Calculated properties

Within r2SCAN+rVV10, Na$_{4}$Ca$_{2}$SnP$_{4}$ in Cc is found to have a nearest neighbours (Sn–P) of 2.47 Å, a nearest neighbours (Na–P) of 2.78 Å and a nearest neighbours (Ca–P) of 2.88 Å.